Calculated properties

We ran r2SCAN + spin-orbit coupling on positive charge carriers (holes) in Ca2MgMoN4 in Pmn21 and found that its maximum PF/τ at 300 K is 7.4 ×10¹⁰ W/(m K² s), its maximum PF/τ at 600 K is 16 ×10¹⁰ W/(m K² s) and its maximum PF/τ at 900 K is 19 ×10¹⁰ W/(m K² s).
When Ca4Pt in P4/nbm is calculated with r²SCAN, the E_form is -0.46 eV per atom.
We ran r²SCAN on SrPt2P3 in P21/c and found that its distance to the convex hull is 38 meV atom⁻¹, its atomization energy per atom is 4.88 eV per atom, its mass density is 7.25 g/cm³ and its SOC-corrected formation energy is -0.972 eV per atom.
When SrAg2Al in P63/mmc is calculated with r²SCAN, the avg. Bader charge (Sr) is 1.41 e, the avg. Bader charge (Ag) is -1.10 e and the avg. Bader charge (Al) is 0.79 e.
We ran r²SCAN on BiScF6 in R-3 and found that its F 2p orbital occupancy per atom is 5.6 and its occupied F 2p band center relative to the valence band maximum is -2.54 eV.
When C12H21ClN2O in P-1 is calculated with r2SCAN+rVV10, the E_form is -0.23 eV per atom.
We ran r²SCAN on barium aluminum silicate in P21/c and found that its calculated VBM–CBM gap is 5.57 eV.
We ran GGA-PBEsol on a Co4PtNi8(1 1 0) slab in C2/m (9.6 Å film) and found that its net magnetization is 0.99 μB per atom.